{"formula": "hexagonal W15Te6Se14S10", "sg": "P-6", "xc": "HSE06+D3", "average volume per atom [Å^3/atom]": 19.6}
{"formula": "ScFe4Zn", "sg": "F-43m", "xc": "r2SCAN", "magnetisation μ_0M [T]": 1.26, "spin polarization P at the Fermi energy [%]": -40}